Calculated properties

When tetragonal Cl6 Ge1 K2 [#87] is calculated with PBEsol+D3 (remark: doubtful), the unit cell volume is 449.5 Å³, the number of formula units Z is 2 and the volume per atom is 24.97 Å³.
When cubic Ba6 Sr23 [#225] is calculated with r2SCAN meta-GGA, the cell volume V (Z = 4) is 7226 Å³.
We ran DFT (PBEsol) on orthorhombic Cu3 Sn1 [#51] and found that its conventional cell volume (Z = 2) is 113.9 Å³.
We ran r2SCAN+rVV10 on trigonal Cl6 Cu1 Sn1 Tl1 [#163] and found that its volume of the unit cell (Z = 2) is 499.5 Å³.